Calculations on VPt/AlN (000-1) with r2SCAN with HSE06 band edges (remark: this method failed its lab check) yield an n-type Schottky barrier of 2.17 eV and a p-type Schottky barrier of 3.44 eV.
With r2SCAN + spin-orbit coupling, we obtain for Cu3SbS4 (Pmn21) (remark: The undoped crystal's own electrons and holes change the coefficient by 10 μV/K or more up to 10²⁰ per cm³ at 300 K, up to 10²⁰ at 600 K and up to 10²¹ at 900 K, and the second set's often at heavier doping and lower temperature too. Those values, of which some even have their sign reversed, hang on the gap, and on giving electrons and holes the same relaxation time. r2SCAN usually makes a gap too narrow. HSE06 gives these bands a gap of 0.49 eV) a Seebeck coefficient α at room temperature without doping of -90 uV/K, a Seebeck coefficient α at 600 K without doping of -45 uV/K and a Seebeck coefficient α at 900 K without doping of -7 uV/K.
With LDA, we obtain for In4Ga3P2As5 (R3m, rhombohedral) a calculated E_LUMO − E_HOMO of 0.000 eV.
With r2SCAN+rVV10, we obtain for Ga (010)/TaN-terminated ε-TaN-structured TaN (11−21) an interfacial cleavage energy of 2.33 J m-2, a work of adhesion (lesser of the work of separation and twice the metal surface energy) of 2.33 J m-2 and a film–substrate separation of 1.85 Å.
Calculations on Ca2Au5Zn5 (Pmmm, orthorhombic) with r2SCAN yield an elastic constant C11 of 178 GPa, an elastic constant C12 of 73.4 GPa, an elastic constant C13 of 79.0 GPa, an elastic constant C22 of 128 GPa, an elastic constant C23 of 60.5 GPa and an elastic constant C33 of 127 GPa.
With r2SCAN, we obtain for YScAu4 (P4/mmm, tetragonal) an ε″ (interband, 3 eV) of 10 and an ε″ (interband, 5 eV) of 9.5.
Calculations on amorphous Ti56Zr44 oxide with r2SCAN+rVV10 (remark: a learned potential made the glass) yield an average O Born effective charge Z* of -2.62 e, an average Ti Born effective charge Z* of 5.07 e and an average Zr Born effective charge Z* of 5.49 e.
Calculations on Ti8C4N3 (C2/m, monoclinic) with r2SCAN yield a formation energy of -1.38 eV/atom.
Calculations on HoCu4Au (F-43m, cubic) with r2SCAN yield a real part of the dielectric constant at a wavelength of 633 nm of 4.5 and an imaginary part of the dielectric constant at a wavelength of 633 nm of 11.
Calculations on an ordered Cd0.2Zn0.8S(010) slab (Imm2, orthorhombic) (9.6 Å film) with HSE06 yield a nearest-neighbor distance averaged over all atoms of 2.321 Å, a height difference between the highest and lowest nuclei in the film of 7.990 Å and a minimum interatomic distance of 2.268 Å.
Calculations on SbNiF6 (R-3, rhombohedral) (at 4.5 GPa) with PBEsol yield a density of electronic states g(E) within roughly 0.2 eV on either side of the Fermi level of 0.317 states/eV per atom, an electron spin polarization in an energy window around EF of -69.57 % and a largest atomic spin magnetic moment of 1.496 μ_B.
Calculations on MgFeVMo3O14 (P1, triclinic) with r2SCAN+U yield a G-modulus of 25 GPa and an elastic modulus (E) of 64 GPa.
Calculations on Ca4GeSe5 (I4, tetragonal) with r2SCAN and r2SCAN+rVV10 yield an ε∞ of 6.44, a lattice contribution to the static dielectric constant of 18.8, a n of 2.54, a double refraction of 0.003, a normal-incidence reflectivity from ε∞ of 0.189 and an αe of 39.1 Å³ per formula unit.
Calculations on P-3m1 SiTe2(0001) on Fm-3m Li2Te(111) with r2SCAN+rVV10 (remark: this method failed a lab check: work of separation) yield a work of separation (WoS) of 0.271 J m-2.
With HSE06, we obtain for TlSr2OsO6 (P1, triclinic) a maximum magnitude of the atomic-sphere moment μ(Os) of 0.88 μ_B and a maximum magnitude of the atomic-sphere moment μ(O) of 0.11 μ_B.
Calculations on TaTi5C3 (P31m, trigonal) with PET-OMAD-S (machine-learned potential) yield a lowest zone-centre optic mode frequency (negative when imaginary) of 178.1 cm^-1.
Calculations on YSc6Hf2 (P-6m2, hexagonal) with r2SCAN yield a size of the spin moment per yttrium atom with spin-orbit interaction included of 0.31 μ_B and a total spin moment (SOC included) of 0.66 μB per formula unit.
Calculations on Pd12Sn3Te (P4/mmm, tetragonal) with r2SCAN yield an occupation n_4d per Pd atom of 9.4, an occupied Pd 4d band centre relative to EF of -2.95 eV, an occupation n_5s per Sn atom of 1.4, an occupied Sn 5s band centre relative to EF of -7.88 eV, an occupation n_5p per Sn atom of 2.4 and an occupied Sn 5p band centre relative to EF of -4.51 eV.
Calculations on La2RuIrIn4 (Amm2) with r2SCAN yield a ρλ along the worst axis of 28.7 ×10⁻¹⁶ Ω m².
With r2SCAN, we obtain for Ti2FeCoIr2Ga2 (P-4m2) a mean atomic volume of 13.4 A^3/atom.
Calculations on Sr2GaTcO6 (Fm-3m, cubic) with r2SCAN yield an occupation n_4s per Ga atom of 0.4, an occupied Ga 4s band centre relative to EF of -8.07 eV, an occupation n_4p per Ga atom of 0.7, an occupied Ga 4p band centre relative to EF of -5.68 eV, an occupation n_4d per Tc atom of 4.6 and an occupied Tc 4d band centre relative to EF of -4.61 eV.
With r2SCAN+U, we obtain for Rb2Nb6VCl18 (R-3, rhombohedral) an average on-site force constant of Rb of 20 N/m, an average on-site force constant of Nb of 294 N/m, an average on-site force constant of V of 97 N/m and an average on-site force constant of Cl of 97 N/m.
Calculations on Y5PtAg2 (Pbam, orthorhombic) with r2SCAN yield a main component Vzz of the EFG tensor at Ag of 10.4 ×10²¹ V/m² and an EFG asymmetry parameter η at the Ag site of 0.83.
With r2SCAN + spin-orbit coupling, we obtain for electron carriers in Bi3W2SbO12 (P1, triclinic) a Seebeck coefficient S at T = 900 K and doping concentration 1e+18 cm⁻³ of -663 uV/K, a Seebeck coefficient S at T = 900 K and doping concentration 1e+19 cm⁻³ of -465 uV/K, a Seebeck coefficient S at T = 900 K and doping concentration 1e+20 cm⁻³ of -269 uV/K and a Seebeck coefficient S at T = 900 K and doping concentration 1e+21 cm⁻³ of -93 uV/K.
Calculations on ScSbSe3 (R3m, rhombohedral) with r2SCAN+rVV10 shifted to the HSE06 gap yield a no(589 nm) of 4.63 and a real part of the refractive index for E ∥ c at 589 nm of 4.31.
Calculations on La3Pd3Zn8 (Immm, orthorhombic) with r2SCAN yield a bulk modulus K of 81 GPa.
Calculations on In6N2P2SbAs (P1, triclinic) with PBEsol yield a mean atomic volume of 23.2 A^3/atom.
With r2SCAN+rVV10, we obtain for MgAl2Se4 (R-3m) a calculated direct band gap of 1.74 eV.
With PET-OMat-S (machine-learned potential), we obtain for Zr3IrZnNiAl3 (P-6, hexagonal) (remark: doubtful: it relaxed to a cell whose proportions differ from the given one's by over 8%; without LO-TO splitting) a maximum zone-center phonon frequency (no LO-TO splitting) of 302 cm^-1.
With r2SCAN, we obtain for V2GaC MAX phase (at 600 K) (remark: metallic, and in good metals electrons carry most of the heat; by r2SCAN, their part is 34 W/(m K) at 300 K; the lattice part leaves out scattering by electrons, so may be too high) a lattice thermal conductivity of 10 W/m-K, an isotopically pure lattice thermal conductivity of 10 W/m-K, a lattice thermal conductivity at a grain size of 100 nm of 8.0 W/m-K, a lattice component of thermal diffusivity of 3.2 mm²/s, an isochoric volumetric heat capacity of 3.27 MJ/(m³ K) and an anharmonic linewidth/frequency (heat-capacity-weighted, %) of 1.1.
With r2SCAN, we obtain for an Ag4SiO4(111) slab (P42/n, tetragonal) (top layer O, then Ag, from the bulk band edges) a surface ionization energy of 5.81 eV.
With r2SCAN+rVV10, we obtain for a-Zr0.87Hf0.13O2 (remark: a learned potential made the glass) a volumetric mass density of 6.072 g/cm³, an elastic modulus (E) of 135.444 GPa, a mean cationic coordination number ⟨CN⟩ of 6.575, an average bond length of 2.134 Å and a ΔEf of -3.661 eV/atom.